DFT results

a-O45.45Si36.36N18.18, C_i, avg. over sites
functional: HSE06 hybrid DFT
remark: this method failed its lab check in oxides; a learned potential made the glass; HSE06 spreads holes too much in silica; only 3 of 6 sites gave a value
U_eff (q = 0): 2.42 eV